- VAgAl2 (P4/mmm): PET-OMAD-S (machine-learned potential) cell volume V 59.77 Å³, number of formula units Z 1
- ZrHf$_{2}$Si$_{3}$O$_{12}$ (P1): DFT-PBEsol volume of the conventional unit cell 299.0 Å³, number of atoms in the cell 18
- Ti$_{3}$S$_{4}$ (P6$_{3}$/m): DFT (r2SCAN) unit cell volume 265.3 Å³, number of formula units Z 2, volume per atom 18.95 Å³
- Ga$_{3}$AlIn$_{2}$N$_{6}$ (Pm): DFT-PBEsol unit-cell volume 149.3 Å³, number of atoms in the cell 12
- AuSi2As4 (I-42m): DFT (r2SCAN) volume of the conventional unit cell 304.5 Å³, number of formula units Z 2
- WSi (Cmcm): DFT (r2SCAN) unit cell volume (8 atoms) 112.8 Å³, volume per atom 14.10 Å³
- Na$_{2}$MgSiSe$_{4}$ (I$\bar{4}$2m): DFT-PBEsol cell volume (16 atoms) 436.2 Å³
- RbYTe$_{2}$O$_{6}$ (Pnma): MS2 unit-cell volume (40 atoms) 727.2 Å³
- SnAuYS$_{3}$ (Cmcm): DFT-PBEsol unit-cell volume 561.4 Å³, number of atoms in the cell 24
- BeZnSe$_{2}$ (I$\bar{4}$2d): r2SCAN+rVV10 unit-cell volume 312.8 Å³, number of formula units Z 4, volume per atom 19.55 Å³
- MoWF$_{6}$ (P2/c): r2SCAN+U unit cell volume 227.7 Å³, number of atoms in the cell 16, volume per atom 14.23 Å³
- shandite-type Sn$_{2}$Ni$_{3}$S$_{2}$ (R$\bar{3}$m): DFT (r2SCAN) cell volume V (hexagonal axes, 21 atoms) 342.0 Å³
- Cs$_{5}$P$_{2}$Br$_{2}$ (Cmce): r2SCAN+rVV10 unit cell volume (Z = 4) 1454 Å³
- TaNCl (Pmmn): r2SCAN+rVV10 conventional cell volume (Z = 2) 103.7 Å³
- InTiSc$_{2}$O (P4/mmm): SevenNet-0 (machine-learned potential) (remark: doubtful: it relaxed to a cell whose proportions differ from the given one's by over 8%) cell volume (5 atoms) 84.97 Å³
- SnAu$_{2}$Cd (Fm$\bar{3}$m): DFT-PBEsol unit cell volume (16 atoms) 317.4 Å³
- CCl$_{4}$ (Fdd2): r2SCAN+D3(BJ) unit cell volume (Z = 8) 1043 Å³, volume per atom 26.09 Å³
- Al$_{4}$Zn (Ccce): PET-OMAD-S (machine-learned potential) conventional cell volume 349.7 Å³, number of atoms in the cell 20
- MgCa$_{3}$F$_{8}$ (Pm$\bar{3}$m): DFT-PBEsol volume of the unit cell (12 atoms) 149.5 Å³
- ZnSiN2 (R3m): DFT-PBE unit cell volume (hexagonal axes, 12 atoms) 129.8 Å³
- Au$_{3}$Co$_{3}$Fe (R3m): EAM (force field) volume of the unit cell (hexagonal axes, Z = 3) 289.9 Å³, volume per atom 13.81 Å³
- Ti$_{5}$CuS$_{10}$ (P$\bar{1}$): DFT (r2SCAN) unit cell volume (16 atoms) 295.2 Å³
- BeNi$_{2}$Co$_{3}$Ge$_{3}$ (P3m1): DFT (r2SCAN) conventional cell volume 102.8 Å³, number of formula units Z 1
- SnZnSc$_{2}$O$_{6}$ (R3): hybrid DFT (HSE06) unit-cell volume (hexagonal axes) 349.5 Å³, number of atoms in the cell 30
- Ni$_{2}$Ta$_{3}$ (I4/mmm): r2SCAN+rVV10 unit cell volume (10 atoms) 149.2 Å³, volume per atom 14.92 Å³
- Cd3Mg3S2Te4 (P3m1): PET-OMat-S (machine-learned potential) unit cell volume 378.9 Å³, number of formula units Z 1
- MoCr$_{2}$Te$_{6}$ (P3m1): DFT (r2SCAN) cell volume V 249.8 Å³, number of atoms in the cell 9
- SnGeC$_{14}$ (Amm2): SevenNet-0 (machine-learned potential) unit cell volume (32 atoms) 226.0 Å³, volume per atom 7.064 Å³
- Ge$_{2}$Bi$_{5}$ (C2/m): r2SCAN+rVV10 cell volume V (28 atoms) 956.5 Å³, volume per atom 34.16 Å³
- CdZn3Te4 (P-43m): SevenNet-0 (machine-learned potential) cell volume 249.1 Å³, number of formula units Z 1
- Mo$_{10}$W (C2/m): MACE-MPA-0 (machine-learned potential) cell volume 345.2 Å³, number of atoms in the cell 22, volume per atom 15.69 Å³
- K$_{4}$Ag$_{2}$AsBi (Amm2): DFT-PBEsol conventional cell volume (Z = 2) 510.6 Å³